When Hf1 O4 Zn2 (P4₁22) (temperature: 300) is calculated with DFT (r2SCAN), the κL along c at 300 K (r2SCAN-BTE) is 4.34 W/(m K). We ran DFT (r2SCAN) on Na2Co2GeO6 (C2/m) (temperature: 300) and found that its κL along c at 300 K (r2SCAN-BTE) is 6.21 W/(m K). We ran DFT (r2SCAN) on Li1 Na2 Nb2 O6 Ta1 (P3m1) (temperature: 300) and found that its κL along c at 300 K (r2SCAN-BTE) is 3.04 W/(m K). We ran DFT (r2SCAN) on Ag3 B5 O9 (P2₁2₁2₁) (temperature: 300) and found that its κL along c at 300 K (r2SCAN-BTE) is 1.13 W/(m K). When Cd1 Cs2 Ge1 Se4 (C2/c) (temperature: 300) is calculated with r2SCAN+rVV10, the κL along c at 300 K (r2SCAN-BTE) is 0.26 W/(m K).